Computed values

ordered Mg₀.₂₅Hg₀.₇₅Te in P4̄3m, No. 215
functional: r2SCAN+rVV10
hydrostatic pressure coefficient of the energy gap: 73.8 meV/GPa
calculated volume deformation potential of the band gap aV: -3.09 eV
calculated volume deformation potential of the minimum direct band gap: -3.09 eV
bulk modulus under hydrostatic loading: 41.8 GPa